{"formula": "MoCr2Ir5", "sg": "Fmm2", "xc": "r²SCAN", "ρλ figure of merit along the worst transport axis [×10⁻¹⁶ Ω m²]": 20.1}
{"formula": "Ca5AuZn2", "sg": "I4/mcm, no. 140", "xc": "r²SCAN", "ρλ figure of merit along the worst transport axis [×10⁻¹⁶ Ω m²]": 26.9}
{"formula": "Mg2NiIn8", "sg": "P4/mmm", "xc": "r²SCAN", "ρλ figure of merit along the worst transport axis [×10⁻¹⁶ Ω m²]": 13.0}
{"formula": "La3Mg7In4", "sg": "C2/m, no. 12", "xc": "r²SCAN", "ρλ figure of merit along the worst transport axis [×10⁻¹⁶ Ω m²]": 53.2}
{"formula": "VRu2Ir", "sg": "P1, no. 1", "xc": "r²SCAN", "ρλ figure of merit along the worst transport axis [×10⁻¹⁶ Ω m²]": 13.5}
{"formula": "Nb3Co5", "sg": "Cmmm", "xc": "r²SCAN", "ρλ figure of merit along the worst transport axis [×10⁻¹⁶ Ω m²]": 19.6, "degree of transport spin polarisation [%]": 25}
{"formula": "LiPaIr", "sg": "P4/nmm, no. 129", "xc": "r²SCAN", "ρλ figure of merit along the worst transport axis [×10⁻¹⁶ Ω m²]": 218}
{"formula": "La2IrS5", "sg": "Pbam, no. 55", "xc": "r²SCAN", "ρλ figure of merit along the worst transport axis [×10⁻¹⁶ Ω m²]": 67.7, "degree of transport spin polarisation [%]": -30}
{"formula": "Ba5Ga5Sn", "sg": "P-6m2, no. 187", "xc": "r²SCAN", "ρλ figure of merit along the worst transport axis [×10⁻¹⁶ Ω m²]": 40.8}
{"formula": "Mg2Ag2Au3", "sg": "C2/m, no. 12", "xc": "r²SCAN", "ρλ figure of merit along the worst transport axis [×10⁻¹⁶ Ω m²]": 13.1}
{"formula": "ScZr2NiCu2In3", "sg": "Amm2, no. 38", "xc": "r²SCAN", "ρλ figure of merit along the worst transport axis [×10⁻¹⁶ Ω m²]": 78.3, "degree of transport spin polarisation [%]": -9}
{"formula": "YMg6Ag2", "sg": "P4/mmm, no. 123", "xc": "r²SCAN", "ρλ figure of merit along the worst transport axis [×10⁻¹⁶ Ω m²]": 14.4}
{"formula": "IrIn4S2", "sg": "C2/m, no. 12", "xc": "r²SCAN+rVV10", "ρλ figure of merit along the worst transport axis [×10⁻¹⁶ Ω m²]": 197}
{"formula": "Au4Sn", "sg": "C2/m, no. 12", "xc": "r²SCAN", "ρλ figure of merit along the worst transport axis [×10⁻¹⁶ Ω m²]": 14.4}
{"formula": "SrPdPtGa5", "sg": "Imm2, no. 44", "xc": "r²SCAN", "ρλ figure of merit along the worst transport axis [×10⁻¹⁶ Ω m²]": 23.0}
{"formula": "Mg2NiGe2", "sg": "C2/m, no. 12", "xc": "r²SCAN", "ρλ figure of merit along the worst transport axis [×10⁻¹⁶ Ω m²]": 25.0}
{"formula": "La2Au3Sb", "sg": "Pmm2, no. 25", "xc": "r²SCAN", "ρλ figure of merit along the worst transport axis [×10⁻¹⁶ Ω m²]": 61.0}
{"formula": "Ba2Pd6InSi", "sg": "R-3m, no. 166", "xc": "r²SCAN", "ρλ figure of merit along the worst transport axis [×10⁻¹⁶ Ω m²]": 37.9}
{"formula": "BaCaIrGa", "sg": "R3m, no. 160", "xc": "r²SCAN+rVV10", "ρλ figure of merit along the worst transport axis [×10⁻¹⁶ Ω m²]": 36.2}
{"formula": "LaRhAu", "sg": "P2_1/c, no. 14", "xc": "r²SCAN", "ρλ figure of merit along the worst transport axis [×10⁻¹⁶ Ω m²]": 40.4}
{"formula": "YScMg6", "sg": "P4/mmm, no. 123", "xc": "r²SCAN", "ρλ figure of merit along the worst transport axis [×10⁻¹⁶ Ω m²]": 18.1}
{"formula": "Sc3IrGa3Ge2", "sg": "P-62m, no. 189", "xc": "r²SCAN", "ρλ figure of merit along the worst transport axis [×10⁻¹⁶ Ω m²]": 35.5}
{"formula": "PdBe12", "sg": "I4/mmm", "xc": "r²SCAN", "ρλ figure of merit along the worst transport axis [×10⁻¹⁶ Ω m²]": 25.0}
{"formula": "Zr4TiNi", "sg": "P4/mcc, no. 124", "xc": "r²SCAN", "ρλ figure of merit along the worst transport axis [×10⁻¹⁶ Ω m²]": 22.8, "degree of transport spin polarisation [%]": 6}